Na7SBr2 (P4/mmm)
functional: r2SCAN+rVV10
volume of the unit cell: 340.2 Å³
number of formula units Z: 1
volume per atom: 34.02 Å³

InHgBr$_4$ (No. 2)
functional: rev-vdW-DF2
volume of the unit cell (12 atoms): 397.4 Å³

In2Te2BrI (Cm)
functional: DFT (LDA)
volume of the unit cell: 419.5 Å³
number of formula units Z: 2

Zn2PCl (P3m1)
functional: DFT (LDA)
volume of the unit cell (Z = 1): 83.75 Å³

GeSi$_5$ (No. 119)
functional: AM05
volume of the unit cell (Z = 2): 249.2 Å³

V$_5$Ba$_5$O$_{14}$ (No. 164)
functional: DFT (r2SCAN)
volume of the unit cell: 347.3 Å³
number of formula units Z: 1
volume per atom: 14.47 Å³

ZrSnBr$_6$ (No. 12)
functional: HSE06+D3
volume of the unit cell (Z = 2): 553.4 Å³
volume per atom: 34.59 Å³

Nb$_2$Ta$_2$CN$_3$ (No. 25)
functional: vdW-DF-cx
volume of the unit cell: 87.24 Å³
number of atoms in the cell: 8
volume per atom: 10.90 Å³

Ga$_2$NAs (No. 160)
functional: PET-MAD-S 1.6 (machine-learned potential)
volume of the unit cell (hexagonal axes): 200.6 Å³
number of formula units Z: 3
volume per atom: 16.71 Å³

In$_3$PTe$_2$ (No. 139)
functional: TM
volume of the unit cell (12 atoms): 311.7 Å³

Pt$_3$Rb (No. 59)
functional: DFT (r2SCAN)
volume of the unit cell: 216.0 Å³
number of formula units Z: 2
volume per atom: 27.00 Å³

CaInSCl (R3m)
functional: rVV10
volume of the unit cell (hexagonal axes): 335.3 Å³
number of formula units Z: 3

cubic strontium dichloride
functional: AM05
volume of the unit cell (12 atoms): 341.1 Å³

ScAlP2 (R-3m)
functional: PET-OMAD-S (machine-learned potential)
volume of the unit cell (hexagonal axes, Z = 3): 205.2 Å³

Al$_9$V$_2$Sr (No. 191)
functional: DFT (PBEsol)
volume of the unit cell: 205.1 Å³
number of atoms in the cell: 12

Sr$_2$OCl$_2$ (No. 65)
functional: DFT (r2SCAN)
volume of the unit cell (10 atoms): 240.6 Å³

Na2LaYF8 (I-4)
functional: hybrid DFT (HSE06)
volume of the unit cell (24 atoms): 349.4 Å³
volume per atom: 14.56 Å³

V5OsSi2 (P-4m2)
functional: PET-OMat-S (machine-learned potential)
volume of the unit cell (8 atoms): 104.2 Å³

SiGe$_2$P$_4$ (No. 11)
functional: DFT (PBEsol)
volume of the unit cell: 313.9 Å³
number of atoms in the cell: 14

ScY$_2$La$_3$O$_6$ (No. 12)
functional: DFT (PBEsol)
volume of the unit cell: 476.9 Å³
number of atoms in the cell: 24
volume per atom: 19.87 Å³

ZnHgCuAgBr$_6$ (No. 5)
functional: r2SCANh
volume of the unit cell (Z = 2): 602.6 Å³
volume per atom: 30.13 Å³

Ca7BeMn8Te8O48 (P1)
functional: r2SCAN+U
volume of the unit cell: 891.4 Å³
number of atoms in the cell: 72

Al$_5$InPSb$_5$ (No. 156)
functional: vdW-DF2
volume of the unit cell (12 atoms): 378.1 Å³

TiSiN$_2$O (No. 9)
functional: DFT (PBEsol)
volume of the unit cell: 281.8 Å³
number of formula units Z: 4

Ru$_2$TaTi (No. 51)
functional: DFT (PBE)
volume of the unit cell (Z = 2): 122.3 Å³
volume per atom: 15.28 Å³

GaZn$_5$Ca$_6$ (No. 65)
functional: DFT (r2SCAN)
volume of the unit cell: 584.6 Å³
number of atoms in the cell: 24

ordered In$_{0.5}$Al$_{0.5}$As$_{0.5}$Sb$_{0.5}$ (No. 6)
functional: RPBE
volume of the unit cell: 243.3 Å³
number of atoms in the cell: 8

InCa$_3$O (No. 221)
functional: DFT (r2SCAN)
volume of the unit cell: 115.6 Å³
number of formula units Z: 1
volume per atom: 23.12 Å³

PtPdRu$_2$O$_8$ (No. 71)
functional: MS0
volume of the unit cell: 255.8 Å³
number of atoms in the cell: 24

Cs2Bi2O5 (Imma)
functional: DFT (r2SCAN)
volume of the unit cell (Z = 4): 684.4 Å³

PbBF5 (Pmn21)
functional: DFT (PBEsol)
volume of the unit cell (Z = 2): 171.8 Å³

Fe$_5$Ca (No. 191)
functional: BEEF-vdW
volume of the unit cell: 90.20 Å³
number of atoms in the cell: 6